Computed values

Task: estimate the r²SCAN+U result for BaFe2(P2O7)2 [C2/c] (evaluated at temperature T = 300 K).
Answer: lattice thermal conductivity (a) 1.8 W/(m K), lattice thermal conductivity (b) 1.2 W/(m K) and lattice thermal conductivity (c) 1.8 W/(m K)

Task: estimate the r²SCAN+rVV10 result for K2YbMgBi2 [P-4m2] (at 300 K).
Answer: lattice thermal conductivity (a) 1.9 W/(m K), lattice thermal conductivity (b) 1.9 W/(m K) and lattice thermal conductivity (c) 0.94 W/(m K)

Task: estimate the r2SCAN result for Ba4PdO6 [R-3c] (evaluated at temperature T = 600 K).
Answer: lattice thermal conductivity 1.6 W/(m K), isotopically pure lattice thermal conductivity 1.6 W/(m K), lattice thermal conductivity in 100 nm grains 1.4 W/(m K), lattice thermal diffusivity 0.69 mm²/s, isochoric heat capacity 2.29 MJ/(m³ K) and heat capacity weighted anharmonic linewidth percent of frequency 5.1

Q: What does r2SCAN give for Pt3In2 [P63/mmc] (evaluated at temperature T = 300 K) (remark: metallic, and in good metals electrons carry most of the heat; the lattice part leaves out scattering by electrons, so may be too high)?
A: The lattice thermal conductivity (a) is 2.7 W/(m K), the lattice thermal conductivity (b) is 2.7 W/(m K) and the lattice thermal conductivity (c) is 1.9 W/(m K).

Task: estimate the r2SCAN result for GaAl3N4 [Pm] (evaluated at temperature T = 600 K).
Answer: lattice thermal conductivity (a) 48 W/(m K), lattice thermal conductivity (b) 70 W/(m K) and lattice thermal conductivity (c) 52 W/(m K)

Task: estimate the r2SCAN result for MgBe2S3 [Cc] (at 600 K).
Answer: lattice thermal conductivity 9.6 W/(m K), isotopically pure lattice thermal conductivity 9.7 W/(m K), lattice thermal conductivity in 100 nm grains 6.2 W/(m K), lattice thermal diffusivity 4.2 mm²/s, isochoric heat capacity 2.30 MJ/(m³ K) and heat capacity weighted anharmonic linewidth percent of frequency 1.7

Task: estimate the r2SCAN result for Ca2ZrTiSi2O10 [P-1] (evaluated at temperature T = 300 K).
Answer: lattice thermal conductivity (a) 3.1 W/(m K), lattice thermal conductivity (b) 3.7 W/(m K) and lattice thermal conductivity (c) 2.9 W/(m K)

Q: What does r²SCAN+rVV10 give for WMo3Te4S4 [P-6m2] (evaluated at temperature T = 300 K) (remark: metallic, and in good metals electrons carry most of the heat; the lattice part leaves out scattering by electrons, so may be too high)?
A: The lattice thermal conductivity (a) is 52 W/(m K), the lattice thermal conductivity (b) is 52 W/(m K) and the lattice thermal conductivity (c) is 0.94 W/(m K).

Q: What does r²SCAN+U give for NiMnTi2O6 [R3] (evaluated at temperature T = 600 K)?
A: The lattice thermal conductivity is 4.5 W/(m K), the isotopically pure lattice thermal conductivity is 4.5 W/(m K), the lattice thermal conductivity in 100 nm grains is 3.5 W/(m K), the lattice thermal diffusivity is 1.2 mm²/s, the isochoric heat capacity is 3.65 MJ/(m³ K) and the heat capacity weighted anharmonic linewidth percent of frequency is 5.2.

Q: What does r2SCAN give for MgGaRhO4 [P4122] (evaluated at temperature T = 600 K)?
A: The lattice thermal conductivity is 13 W/(m K), the isotopically pure lattice thermal conductivity is 13 W/(m K), the lattice thermal conductivity in 100 nm grains is 6.9 W/(m K), the lattice thermal diffusivity is 3.8 mm²/s, the isochoric heat capacity is 3.54 MJ/(m³ K) and the heat capacity weighted anharmonic linewidth percent of frequency is 2.0.

Task: estimate the r2SCAN result for Zn2SnGeN4 [Pmn21] (evaluated at temperature T = 600 K).
Answer: lattice thermal conductivity 19 W/(m K), isotopically pure lattice thermal conductivity 20 W/(m K), lattice thermal conductivity in 100 nm grains 8.7 W/(m K), lattice thermal diffusivity 6.3 mm²/s, isochoric heat capacity 3.07 MJ/(m³ K) and heat capacity weighted anharmonic linewidth percent of frequency 1.3

Q: What does r2SCAN give for Ca3Ta2O8 [Cmce] (evaluated at temperature T = 600 K)?
A: The lattice thermal conductivity is 2.4 W/(m K), the isotopically pure lattice thermal conductivity is 2.4 W/(m K), the lattice thermal conductivity in 100 nm grains is 2.0 W/(m K), the lattice thermal diffusivity is 0.97 mm²/s, the isochoric heat capacity is 2.53 MJ/(m³ K) and the heat capacity weighted anharmonic linewidth percent of frequency is 4.7.

Task: estimate the r2SCAN result for SrZn2Ti2O7 [Imm2] (evaluated at temperature T = 300 K).
Answer: lattice thermal conductivity (a) 6.9 W/(m K), lattice thermal conductivity (b) 5.0 W/(m K) and lattice thermal conductivity (c) 5.2 W/(m K)

As measured, SiC (4H, P63mc) has a thermal conductivity of 345 W/(m K) (single crystal, along c, 300 K, semi-insulating). As measured, SiC (6H, P63mc) has a thermal conductivity of 490 W/(m K) (single crystal, in the basal plane, 300 K, high purity).
Q: What does r2SCAN give for SiC [P3m1] (evaluated at temperature T = 300 K)?
A: The lattice thermal conductivity (a) is 430 W/(m K), the lattice thermal conductivity (b) is 430 W/(m K) and the lattice thermal conductivity (c) is 350 W/(m K).

Q: What does r²SCAN+rVV10 give for SrCaMgBi2 [Cmc21] (evaluated at temperature T = 600 K)?
A: The lattice thermal conductivity (a) is 1.1 W/(m K), the lattice thermal conductivity (b) is 0.68 W/(m K) and the lattice thermal conductivity (c) is 0.54 W/(m K).

Q: What does r2SCAN give for LaPaN2Te [I4mm] (evaluated at temperature T = 300 K)?
A: The lattice thermal conductivity is 7.9 W/(m K), the isotopically pure lattice thermal conductivity is 8.1 W/(m K), the lattice thermal conductivity in 100 nm grains is 6.2 W/(m K), the lattice thermal diffusivity is 4.7 mm²/s, the isochoric heat capacity is 1.68 MJ/(m³ K) and the heat capacity weighted anharmonic linewidth percent of frequency is 1.3.

Q: What does r²SCAN+rVV10 give for Ag3NbSe2S2 [Cmm2] (evaluated at temperature T = 300 K)?
A: The lattice thermal conductivity (a) is 1.6 W/(m K), the lattice thermal conductivity (b) is 1.8 W/(m K) and the lattice thermal conductivity (c) is 1.7 W/(m K).

Task: estimate the r²SCAN+U result for rhombohedral La2NiMnO6 [R-3] (evaluated at temperature T = 300 K).
Answer: lattice thermal conductivity 2.6 W/(m K), isotopically pure lattice thermal conductivity 2.6 W/(m K), lattice thermal conductivity in 100 nm grains 2.3 W/(m K), lattice thermal diffusivity 0.90 mm²/s, isochoric heat capacity 2.84 MJ/(m³ K) and heat capacity weighted anharmonic linewidth percent of frequency 3.1

Task: estimate the r2SCAN result for Y2Ti2O5S2 [I4/mmm] (evaluated at temperature T = 300 K).
Answer: lattice thermal conductivity (a) 9.0 W/(m K), lattice thermal conductivity (b) 9.0 W/(m K) and lattice thermal conductivity (c) 3.7 W/(m K)

Q: What does r2SCAN give for Fe13Ge3 [Pm-3m] (evaluated at temperature T = 600 K) (remark: metallic, and in good metals electrons carry most of the heat; by PBEsol, their part is 24 W/(m K) at 300 K; the lattice part leaves out scattering by electrons, so may be too high)?
A: The lattice thermal conductivity is 3.8 W/(m K), the isotopically pure lattice thermal conductivity is 3.8 W/(m K), the lattice thermal conductivity in 100 nm grains is 3.6 W/(m K), the lattice thermal diffusivity is 1.1 mm²/s, the isochoric heat capacity is 3.37 MJ/(m³ K) and the heat capacity weighted anharmonic linewidth percent of frequency is 3.6.

Task: estimate the r2SCAN result for CuRhSiS4 [Imma] (evaluated at temperature T = 600 K).
Answer: lattice thermal conductivity 6.5 W/(m K), isotopically pure lattice thermal conductivity 6.5 W/(m K), lattice thermal conductivity in 100 nm grains 3.9 W/(m K), lattice thermal diffusivity 2.7 mm²/s, isochoric heat capacity 2.41 MJ/(m³ K) and heat capacity weighted anharmonic linewidth percent of frequency 2.4

Task: estimate the r²SCAN+U result for CoMnSeO6 [C2/c] (evaluated at temperature T = 600 K).
Answer: lattice thermal conductivity 8.5 W/(m K), isotopically pure lattice thermal conductivity 8.6 W/(m K), lattice thermal conductivity in 100 nm grains 6.6 W/(m K), lattice thermal diffusivity 2.2 mm²/s, isochoric heat capacity 3.92 MJ/(m³ K) and heat capacity weighted anharmonic linewidth percent of frequency 1.7

Q: What does r²SCAN+U give for MnSn(BO3)2 [R-3] (at 300 K)?
A: The lattice thermal conductivity is 11 W/(m K), the isotopically pure lattice thermal conductivity is 11 W/(m K), the lattice thermal conductivity in 100 nm grains is 6.8 W/(m K), the lattice thermal diffusivity is 4.2 mm²/s, the isochoric heat capacity is 2.58 MJ/(m³ K) and the heat capacity weighted anharmonic linewidth percent of frequency is 1.2.

Q: What does r2SCAN give for MgSnTeO6 [P321] (evaluated at temperature T = 600 K)?
A: The lattice thermal conductivity is 4.1 W/(m K), the isotopically pure lattice thermal conductivity is 4.1 W/(m K), the lattice thermal conductivity in 100 nm grains is 3.0 W/(m K), the lattice thermal diffusivity is 1.2 mm²/s, the isochoric heat capacity is 3.27 MJ/(m³ K) and the heat capacity weighted anharmonic linewidth percent of frequency is 2.4.

Q: What does r²SCAN+rVV10 give for Bi2OS2 [C2/m] (evaluated at temperature T = 300 K)?
A: The lattice thermal conductivity is 2.3 W/(m K), the isotopically pure lattice thermal conductivity is 2.3 W/(m K), the lattice thermal conductivity in 100 nm grains is 1.9 W/(m K), the lattice thermal diffusivity is 1.4 mm²/s, the isochoric heat capacity is 1.61 MJ/(m³ K) and the heat capacity weighted anharmonic linewidth percent of frequency is 4.1.

Task: estimate the r2SCAN result for NaTbO2 [I41/amd] (evaluated at temperature T = 600 K).
Answer: lattice thermal conductivity 3.2 W/(m K), isotopically pure lattice thermal conductivity 3.2 W/(m K), lattice thermal conductivity in 100 nm grains 2.1 W/(m K), lattice thermal diffusivity 1.1 mm²/s, isochoric heat capacity 2.88 MJ/(m³ K) and heat capacity weighted anharmonic linewidth percent of frequency 7.6

Task: estimate the r2SCAN result for Cu2Mg7O9 [P-1] (evaluated at temperature T = 300 K).
Answer: lattice thermal conductivity 12 W/(m K), isotopically pure lattice thermal conductivity 12 W/(m K), lattice thermal conductivity in 100 nm grains 7.7 W/(m K), lattice thermal diffusivity 3.5 mm²/s, isochoric heat capacity 3.37 MJ/(m³ K) and heat capacity weighted anharmonic linewidth percent of frequency 1.3

Task: estimate the r2SCAN result for Mg3MoO6 [R-3] (evaluated at temperature T = 300 K).
Answer: lattice thermal conductivity 3.3 W/(m K), isotopically pure lattice thermal conductivity 3.3 W/(m K), lattice thermal conductivity in 100 nm grains 2.7 W/(m K), lattice thermal diffusivity 1.1 mm²/s, isochoric heat capacity 2.86 MJ/(m³ K) and heat capacity weighted anharmonic linewidth percent of frequency 4.8

Task: estimate the r2SCAN result for Sr3BiRhO6 [R-3c] (evaluated at temperature T = 600 K).
Answer: lattice thermal conductivity 1.8 W/(m K), isotopically pure lattice thermal conductivity 1.8 W/(m K), lattice thermal conductivity in 100 nm grains 1.6 W/(m K), lattice thermal diffusivity 0.68 mm²/s, isochoric heat capacity 2.72 MJ/(m³ K) and heat capacity weighted anharmonic linewidth percent of frequency 5.4

Task: estimate the r2SCAN result for Mn2Al3 [P4132] (evaluated at temperature T = 300 K) (remark: metallic, and in good metals electrons carry most of the heat; the lattice part leaves out scattering by electrons, so may be too high).
Answer: lattice thermal conductivity 5.2 W/(m K), isotopically pure lattice thermal conductivity 5.2 W/(m K), lattice thermal conductivity in 100 nm grains 4.0 W/(m K), lattice thermal diffusivity 1.9 mm²/s, isochoric heat capacity 2.65 MJ/(m³ K) and heat capacity weighted anharmonic linewidth percent of frequency 1.1

Task: estimate the r²SCAN+rVV10 result for Ba2Mg2As2O [P63/mmc] (evaluated at temperature T = 600 K).
Answer: lattice thermal conductivity 1.9 W/(m K), isotopically pure lattice thermal conductivity 1.9 W/(m K), lattice thermal conductivity in 100 nm grains 1.5 W/(m K), lattice thermal diffusivity 1.1 mm²/s, isochoric heat capacity 1.64 MJ/(m³ K) and heat capacity weighted anharmonic linewidth percent of frequency 3.1

Q: What does r²SCAN+rVV10 give for BaCaZnAs2 [Cmc21] (evaluated at temperature T = 300 K)?
A: The lattice thermal conductivity (a) is 3.1 W/(m K), the lattice thermal conductivity (b) is 1.8 W/(m K) and the lattice thermal conductivity (c) is 2.0 W/(m K).